| formula | space group | theory | result |
|---|---|---|---|
| Al2Pd4MgY | R-3m, No. 166 | r²SCAN | unscreened Drude ħω_p 5.75 eV; smallest eigenvalue of the unscreened plasma frequency tensor 5.10 eV; first (lowest) plasmon energy 13.18 eV; quasi-static Q_LSPR (−ε_1/ε_2) at 633 nm 1.6; solar absorptivity of the opaque material 29 %; luminous transmittance of a 10 nm thick film 48 % |
| PtPdNi2 | Cmmm, No. 65 | r²SCAN | unscreened Drude ħω_p 6.09 eV; smallest eigenvalue of the unscreened plasma frequency tensor 5.63 eV; quasi-static Q_LSPR (−ε_1/ε_2) at 633 nm 0.70; solar absorptivity of the opaque material 27 %; luminous transmittance of a 10 nm thick film 21 %; hyperbolic spectral bandwidth Δ(ħω) 0.00 eV |
| ZnAg3Ba2 | Fmmm, No. 69 | r²SCAN | unscreened Drude ħω_p 3.84 eV; smallest eigenvalue of the unscreened plasma frequency tensor 3.03 eV; first (lowest) plasmon energy 7.49 eV; quasi-static Q_LSPR (−ε_1/ε_2) at 633 nm 0.82; solar absorptivity of the opaque material 37 %; luminous transmittance of a 10 nm thick film 40 % |
| BiPd3Sr2Sb4 | P-4m2, No. 115 | r2SCAN+rVV10 | unscreened Drude ħω_p 2.77 eV; smallest eigenvalue of the unscreened plasma frequency tensor 1.80 eV; first (lowest) plasmon energy 12.60 eV; solar absorptivity of the opaque material 49 %; luminous transmittance of a 10 nm thick film 28 %; hyperbolic spectral bandwidth Δ(ħω) 0.00 eV |